Simulation summary

Task: estimate the DFT (r2SCAN) result for Au2RhIn [P4mm].
Answer: cell volume 69.08 Å³ and number of formula units Z 1

Q: What does DFT (LDA) give for GdRu$_{2}$ [P6$_{3}$/mmc]?
A: The cell volume (12 atoms) is 203.0 Å³.

Task: estimate the r2SCAN+rVV10 result for SnGe$_{2}$F$_{6}$ [C2/c].
Answer: cell volume (Z = 4) 573.1 Å³

Task: estimate the r2SCAN+rVV10 result for YSbO$_{2}$S [P3m1].
Answer: cell volume 83.46 Å³ and number of formula units Z 1

Task: estimate the PET-MAD-S 1.6 (machine-learned potential) result for Ga$_{7}$AlN$_{2}$Sb$_{6}$ [R3m].
Answer: cell volume (hexagonal axes, 48 atoms) 1169 Å³

Q: What does PBE+D3(BJ) give for diphosphorus trisulfide [P2$_{1}$/c]?
A: The cell volume (Z = 4) is 431.3 Å³.

Q: What does SevenNet-0 (machine-learned potential) give for Mn$_{2}$Fe$_{3}$Sn$_{3}$ [Pmmm]?
A: The cell volume is 125.1 Å³, the number of atoms in the cell is 8 and the volume per atom is 15.64 Å³.

Task: estimate the DFT-PBE result for HfNb$_{2}$Fe$_{2}$Al$_{6}$ [Pmmn].
Answer: cell volume (Z = 2) 343.6 Å³ and volume per atom 15.62 Å³

Task: estimate the DFT (r2SCAN) result for NbPd6Cu [P4/mmm].
Answer: cell volume (Z = 1) 118.0 Å³ and volume per atom 14.75 Å³

Q: What does DFT-PBE give for CaN2Nb [R-3m]?
A: The cell volume (hexagonal axes, 12 atoms) is 146.5 Å³.

Q: What does DFT-PBEsol give for ScHf [P$\bar{6}$m2]?
A: The cell volume (Z = 1) is 44.46 Å³.

Task: estimate the PET-OMat-S (machine-learned potential) result for Mg$_{3}$LiCu$_{2}$ [P4/mmm].
Answer: cell volume (6 atoms) 100.9 Å³